Computed values

Task: estimate the OFR2 result for luberoite (Pt5Se4).
Answer: cell volume 333.2 Å³ and number of formula units Z 2